MnFe3Si4 (R3) was studied in DFT (r2SCAN), where its formation energy relative to the convex hull equals 24 meV/atom, its atomization energy per atom equals 4.77 eV/atom, its total DOS at the Fermi energy equals 0.53 per eV per atom, its bare electronic specific heat coefficient γ equals 9.92 mJ/(mol K²) and its theoretical density equals 6.25 g cm⁻³.
As measured, YbB2 (P6/mmm) has a density of 9.47 g/cm³ (hexagonal, theoretical density). YbB2 (P6/mmm) was studied in DFT (r2SCAN), where its formation energy relative to the convex hull equals 16 meV/atom, its atomization energy per atom equals 5.30 eV/atom, its total DOS at the Fermi energy equals 1.57 per eV per atom, its bare electronic specific heat coefficient γ equals 11.13 mJ/(mol K²), its theoretical density equals 9.32 g cm⁻³ and its ΔHf (incl. SOC) equals -0.544 eV/atom.
Within DFT (r2SCAN), V5Cr6Mn (Cmmm) is found to have a formation energy relative to the convex hull of 37 meV/atom, an atomization energy per atom of 3.96 eV/atom, a total DOS at the Fermi energy of 0.69 per eV per atom, a bare electronic specific heat coefficient γ of 19.4 mJ/(mol K²) and a theoretical density of 6.70 g cm⁻³.
Within DFT (r2SCAN), CsCl-type RhSc is found to have a Cv(50 K) of 11.2 J/(mol K), a Cv(100 K) of 30.0 J/(mol K), a Cv(200 K) of 43.2 J/(mol K), a Cv(298 K) of 46.6 J/(mol K), a Cv(600 K) of 49.0 J/(mol K) and a Cv(1000 K) of 49.6 J/(mol K).